* WRh4 in I4/mmm: MS-B86bl conventional cell volume (Z = 2) 140.9 Å³
* HfSiO4 in P-3m1: WC unit cell volume 270.4 Å³, number of formula units Z 2
* Hg2Zn3O5 in Cmc21: r2SCAN+rVV10 cell volume 546.8 Å³, number of atoms in the cell 40
* tetragonal Ti2NbSb in No. 123: GGA-PBEsol cell volume V (Z = 1) 70.32 Å³
* Nb2Cr3Si in P63/mmc: r²SCAN unit-cell volume (Z = 2) 164.2 Å³
* CsRb3Gd4Se8 in R-3m: PET-OMat-S (machine-learned potential) cell volume (hexagonal axes) 1559 Å³, number of formula units Z 3
* Cu2GeTe2S in Imm2: r²SCAN cell volume (12 atoms) 285.1 Å³
* rhombohedral MgNi(OH)6 in No. 146: r2SCAN+rVV10 unit cell volume (hexagonal axes) 296.1 Å³, number of formula units Z 3
* monoclinic Cu3TaTeSe2S in No. 8: HSE06+D3 volume of the conventional unit cell (16 atoms) 350.4 Å³
* monoclinic Cu3SF in No. 4: r2SCAN+rVV10 unit cell volume (10 atoms) 135.0 Å³
* monoclinic ordered InTe0.375Se0.375S0.25 in No. 6: PET-OMAD-S+D3(BJ) (machine-learned potential) unit cell volume 458.6 Å³, number of atoms in the cell 16, volume per atom 28.66 Å³
* cubic Laves phase HoPt2: vdW-DF-cx volume of the unit cell (24 atoms) 435.4 Å³
* hexagonal In2TeSe in No. 186: HSE06+D3 unit cell volume 266.9 Å³, number of formula units Z 2, volume per atom 33.36 Å³
* tetragonal ScCoFeGe2 in No. 119: LDA unit cell volume 141.0 Å³, number of formula units Z 2
* Rb2CePu2S6 in C2/m: r2SCAN+rVV10 conventional cell volume 673.9 Å³, number of formula units Z 2
* chalcopyrite-type ZnGeP2: vdW-DF2 volume of the conventional unit cell (16 atoms) 361.0 Å³
* hexagonal delafossite ScCuO2: rigid-ion Morse (force field) cell volume V 101.8 Å³, number of formula units Z 2, volume per atom 12.72 Å³
* trigonal BaZnSbH in No. 156: GGA-PBE unit cell volume (4 atoms) 95.20 Å³, volume per atom 23.80 Å³
* orthorhombic Ca2FeCo2Ge5 in No. 72: r²SCAN cell volume V (40 atoms) 661.2 Å³
* triclinic Mn9O8Cl2 in No. 1: r²SCAN volume of the unit cell 267.1 Å³, number of formula units Z 1
* rhombohedral CeBi2MnO6 in No. 146: r2SCAN+U unit cell volume (hexagonal axes, 30 atoms) 453.9 Å³
* hexagonal LuAlO3 in No. 185: r²SCAN volume of the conventional unit cell (Z = 6) 337.2 Å³
* orthorhombic EuTiNbO6 in No. 19: r²SCAN volume of the conventional unit cell 433.8 Å³, number of formula units Z 4
* orthorhombic Ru2IrNiAl4 in No. 25: GGA-PBEsol cell volume V (Z = 1) 103.2 Å³, volume per atom 12.90 Å³
* monoclinic In4GaAlSb6 in No. 8: TPSS volume of the unit cell (Z = 2) 809.4 Å³
* bixbyite In2O3: PET-OMat (a learned potential that was trained on PBE), at its own relaxed structure and not DFT's unit-cell volume 1092 Å³, number of formula units Z 16, volume per atom 13.65 Å³
* Ag4ZnS3 in P21: r2SCAN+rVV10 cell volume V (16 atoms) 298.7 Å³
* tetragonal Hf3ZrIn4N8 in No. 107: PET-MAD-S 1.6 (machine-learned potential) unit-cell volume 393.9 Å³, number of formula units Z 2
* tetragonal Fe2Co3Pt3 in No. 115: EAM (force field) unit cell volume (Z = 1) 98.91 Å³, volume per atom 12.36 Å³
* tetragonal NaTlCdTe2 in No. 119: r2SCAN+rVV10 volume of the unit cell 318.7 Å³, number of formula units Z 2
* tetragonal InS in No. 139: GGA-PBEsol cell volume V (8 atoms) 228.9 Å³, volume per atom 28.61 Å³
* orthorhombic SrTi2O4 in No. 63: HSE06 unit-cell volume 326.2 Å³, number of formula units Z 4